DFT results

[r²SCAN+rVV10] As2O6Sr [No. 193]: conventional cell volume (18 atoms) = 221.9 Å³
[r²SCAN] H6MgNa2Zn [No. 14]: conventional cell volume = 204.8 Å³, number of formula units Z = 2, volume per atom = 10.24 Å³
[r²SCAN] Hf2Ir2Co2InPb [P-4m2]: conventional cell volume = 133.3 Å³, number of formula units Z = 1
[r²SCAN] CaRhZn5 [No. 123]: conventional cell volume (7 atoms) = 126.6 Å³